DFT results

NbSe2 in P63/mmc, N substituting for Se (site 1 of 2), 12.5% N; rVV10; density of states N(E) averaged over approximately E_F ± 0.4 eV 0.529 states/eV per atom
GaZn2Ni6Hf3 in Immm; LDA; density of states N(E) averaged over approximately E_F ± 0.4 eV 0.670 states/eV per atom
In2Ni in I4/mcm; r2SCAN; density of states N(E) averaged over approximately E_F ± 0.4 eV 0.448 states/eV per atom
Ti2Nb3HfN6 in P3m1, in the HfNb3V2N6 lattice; r²SCAN+SOC; density of states N(E) averaged over approximately E_F ± 0.4 eV 0.326 states/eV per atom
InPdTiMg in P4mm, point defect V_In^{0}, 32 atoms per supercell; r2SCAN; density of states N(E) averaged over approximately E_F ± 0.4 eV 0.778 states/eV per atom
YPdZn in P31m, Ga substituting for Zn, 1 in 9; PBEsol; density of states N(E) averaged over approximately E_F ± 0.4 eV 0.643 states/eV per atom
U4B3C5 in Pmm2, +3.6% [100] uniaxial strain; r²SCAN+SOC; density of states N(E) averaged over approximately E_F ± 0.4 eV 1.369 states/eV per atom
trüstedtite (trinickel tetraselenide); r2SCAN; density of states N(E) averaged over approximately E_F ± 0.4 eV 0.604 states/eV per atom